First-principles data

Compound & Symmetry & System & Functional & Remark & Result \\
\hline
SrZr6O2F22 & P63mc & Nb on Zr's site, site 6c at 0.17 0.83 0.38 & HSE06 & The perfect crystal gains by a distortion that a defect or a carrier set off in another calculation, so it is probably unstable at 0 K, and these numbers are for the undistorted form & transition level above valence band (+1/0) 4.15 eV; transition level below conduction band (+1/0) 2.63 eV \\
Bi2O2(TeO3) & Aem2, No. 39 & oxygen-site nitrogen (N_O), on the 8d position, fractional coordinates 0.43, 0.14, 0.21 & r²SCAN+rVV10 with HSE06 band edges & - & transition level above valence band (+1/-1) 1.09 eV; transition level below conduction band (+1/-1) 2.05 eV \\